{"compound": "CuCr2Se4", "space_group": "C2/m", "method": "r²SCAN+rVV10", "conventional cell volume (Z = 2) [Å³]": 263.3}